orthorhombic Sc<sub>5</sub>As<sub>3</sub> [Pnma] | r²SCAN+rVV10 | unit cell volume (Z = 4): 627.8 Å³
Al2NbVO8 [Pmma] | PBEsol | unit-cell volume (24 atoms): 277.6 Å³
orthorhombic AgAuIn<sub>4</sub> [Amm2] | PBEsol | volume of the conventional unit cell (Z = 8): 1073 Å³ | volume per atom: 22.34 Å³
tetragonal Si<sub>2</sub>SnGe [P-4m2] | LAK | volume of the unit cell: 100.4 Å³ | number of formula units Z: 1 | volume per atom: 25.11 Å³
anatase TiO2 [I41/amd] | MACE-MPA-0+D3(BJ) (machine-learned potential) | cell volume (Z = 4): 139.0 Å³
tetragonal LaPd<sub>2</sub>Ge<sub>2</sub> [I4/mmm] | r2SCAN | volume of the unit cell: 194.6 Å³ | number of formula units Z: 2
trigonal Mn<sub>2</sub>CoNi<sub>9</sub> [P-3m1] | MACE-MPA-0 (machine-learned potential) | volume of the unit cell: 135.3 Å³ | number of atoms in the cell: 12
C-type Gd<sub>2</sub>O<sub>3</sub> | PBE | volume of the unit cell: 1280 Å³ | number of formula units Z: 16
cubic La<sub>3</sub>PbO [Pm-3m] | r²SCAN+rVV10 | cell volume V (5 atoms): 129.2 Å³
NiAs-type CuSn [P63/mmc] | r2SCAN | cell volume V (4 atoms): 74.32 Å³ | volume per atom: 18.58 Å³
H4B2O4 [P21/c] | r²SCAN0 | volume of the conventional unit cell (Z = 4): 360.8 Å³
YScInN3 [I4mm] | PET-MAD-S 1.6 (machine-learned potential) | volume of the unit cell (12 atoms): 155.6 Å³